DFT results

According to r²SCAN+rVV10, 50ZnO–30GeO2–20WO3 glass (mol%) (remark: a learned potential made the glass) has a ⟨Z*⟩ of Ge of 3.49 e, a ⟨Z*⟩ of O of -1.88 e, a ⟨Z*⟩ of W of 5.02 e and a ⟨Z*⟩ of Zn of 2.25 e. At the r²SCAN+rVV10 level, 49.7ZrO2–32.8TiO2–11.6HfO2–5.8Y2O3 glass (mol%) (remark: a learned potential made the glass) shows a ⟨Z*⟩ of Hf of 5.10 e, a ⟨Z*⟩ of O of -2.55 e, a ⟨Z*⟩ of Ti of 4.80 e, a ⟨Z*⟩ of Y of 4.03 e and a ⟨Z*⟩ of Zr of 5.23 e. According to r²SCAN+rVV10, 68SnO2–14ZnO–12HfO2–6GeO2 glass (mol%) (remark: a learned potential made the glass) has a ⟨Z*⟩ of Ge of 3.66 e, a ⟨Z*⟩ of Hf of 4.86 e, a ⟨Z*⟩ of O of -2.11 e, a ⟨Z*⟩ of Sn of 4.12 e and a ⟨Z*⟩ of Zn of 2.25 e. According to r²SCAN+rVV10, 60In2O3–40SnO2 glass (mol%) (remark: a learned potential made the glass) has a ⟨Z*⟩ of In of 3.30 e, a ⟨Z*⟩ of O of -2.13 e and a ⟨Z*⟩ of Sn of 3.97 e. According to r²SCAN+rVV10, 89HfO2–4.7Ta2O5–6.3SiO2 glass (mol%) (remark: a learned potential made the glass) has a ⟨Z*⟩ of Hf of 5.04 e, a ⟨Z*⟩ of O of -2.47 e, a ⟨Z*⟩ of Si of 3.56 e and a ⟨Z*⟩ of Ta of 6.06 e. At the r²SCAN+rVV10 level, 61.5SiO2–26.8SrO–11.7Na2O glass (mol%) (remark: a learned potential made the glass) shows a ⟨Z*⟩ of Na of 1.08 e, a ⟨Z*⟩ of O of -1.69 e, a ⟨Z*⟩ of Si of 2.99 e and a ⟨Z*⟩ of Sr of 2.39 e. According to r²SCAN+rVV10, 35.2Ta2O5–59.2TiO2–5.6Nb2O5 glass (mol%) (remark: a learned potential made the glass) has a ⟨Z*⟩ of Nb of 6.31 e, a ⟨Z*⟩ of O of -2.58 e, a ⟨Z*⟩ of Ta of 6.52 e and a ⟨Z*⟩ of Ti of 5.10 e. According to r²SCAN+rVV10, As34S34Se32 glass (remark: a learned potential made the glass) has a ⟨Z*⟩ of As of 1.90 e, a ⟨Z*⟩ of S of -1.16 e and a ⟨Z*⟩ of Se of -0.79 e. According to r²SCAN+rVV10, Si30Te70 glass (remark: a learned potential made the glass) has a ⟨Z*⟩ of Si of 1.67 e and a ⟨Z*⟩ of Te of -0.72 e. At the r²SCAN+rVV10 level, 57In2O3–29.9Ga2O3–13.1ZnO glass (mol%) (remark: a learned potential made the glass) shows a ⟨Z*⟩ of Ga of 2.94 e, a ⟨Z*⟩ of In of 3.24 e, a ⟨Z*⟩ of O of -2.09 e and a ⟨Z*⟩ of Zn of 2.17 e. At the r²SCAN+rVV10 level, 92TiO2–8PbO glass (mol%) (remark: a learned potential made the glass) shows a ⟨Z*⟩ of O of -2.69 e, a ⟨Z*⟩ of Pb of 3.52 e and a ⟨Z*⟩ of Ti of 5.31 e. At the r²SCAN+rVV10 level, Si39Sb19Se31Te11 glass (remark: a learned potential made the glass) shows a ⟨Z*⟩ of Sb of 0.82 e, a ⟨Z*⟩ of Se of -1.63 e, a ⟨Z*⟩ of Si of 1.25 e and a ⟨Z*⟩ of Te of -1.25 e. According to r²SCAN+rVV10, 65SiO2–15.9Y2O3–11.5La2O3–7.6ZrO2 glass (mol%) (remark: a learned potential made the glass) has a ⟨Z*⟩ of La of 4.03 e, a ⟨Z*⟩ of O of -2.01 e, a ⟨Z*⟩ of Si of 3.24 e, a ⟨Z*⟩ of Y of 3.70 e and a ⟨Z*⟩ of Zr of 4.70 e. At the r²SCAN+rVV10 level, As37Se34Te29 glass (remark: a learned potential made the glass) shows a ⟨Z*⟩ of As of 1.48 e, a ⟨Z*⟩ of Se of -1.28 e and a ⟨Z*⟩ of Te of -0.40 e. According to r²SCAN+rVV10, 75HfO2–25Al2O3 glass (mol%) (remark: a learned potential made the glass) has a ⟨Z*⟩ of Al of 3.00 e, a ⟨Z*⟩ of Hf of 4.83 e and a ⟨Z*⟩ of O of -2.28 e. According to r²SCAN+rVV10, 83HfO2–17SiO2 glass (mol%) (remark: a learned potential made the glass) has a ⟨Z*⟩ of Hf of 4.93 e, a ⟨Z*⟩ of O of -2.35 e and a ⟨Z*⟩ of Si of 3.59 e.